Computed values

[r²SCAN] Hf2Ge (I4/mcm), (100) slab, top layer Hf, then Ge: work function Φ = 3.0 eV
[r²SCAN] Rb3Ba2RhO6 (C2/m): formation enthalpy = -1.7 eV atom⁻¹
[r²SCAN+rVV10] NaTlCdCl6 (P-31c): energy above hull (E_hull) = 0.0 meV/atom, cohesive energy per atom = 2.79 eV atom⁻¹, density ρ = 3.97 g cm⁻³, ΔEf with SOC = -1.366 eV atom⁻¹
[r²SCAN+U] NiCr7O12 (R3c): electric field gradient Vzz at Ni = 3.95 ×10²¹ V/m², nickel electric field gradient (EFG) asymmetry parameter = 0.75, magnitude of the Ni quadrupole coupling constant = 15.5 MHz, highest pure quadrupole resonance frequency of nickel = 8.44 MHz
[r²SCAN] Pd4Ag2Au3 (C2/m): real part of the dielectric function at 633 nm = -7.0, imaginary dielectric function ε2(633 nm) = 17
[HSE] Sc2GaSi2 (P4/mbm): wavenumber of the lowest-lying optical phonon at the Brillouin zone centre (negative if imaginary) = 93.77 cm⁻¹
[rev-vdW-DF2] InMnSn (P4/nmm): DOS near EF (about ±0.4 eV) = 0.647 states/eV per atom, electron spin polarization in an energy window around EF = -32.59 %, largest atomic spin magnetic moment = 3.259 μB
[r²SCAN+rVV10] BaAg2BiSb (P4/nmm): DOS at the Fermi level (SOC included) = 0.31 per eV per atom
[r²SCAN] Mn2CoZn (P4mm), +0.75% equibiaxial strain in (100): wavenumber of the lowest-lying optical phonon at the Brillouin zone centre (negative if imaginary) = 161.7 cm⁻¹
[r²SCAN] BaMg4AuZn2 (R-3m): V/N = 24 A^3/atom
[r²SCAN] TaNi9Ge2 (P4/mmm): electric field gradient Vzz at Ta = 5.35 ×10²¹ V/m², tantalum electric field gradient (EFG) asymmetry parameter = 0.00, magnitude of the Ta quadrupole coupling constant = 410 MHz, highest pure quadrupole resonance frequency of tantalum = 87.8 MHz, electric field gradient Vzz at Ge = 0.76 ×10²¹ V/m², germanium electric field gradient (EFG) asymmetry parameter = 0.00
[r²SCAN] Ti2MnCu (P4/mmm): bulk modulus K = 166 GPa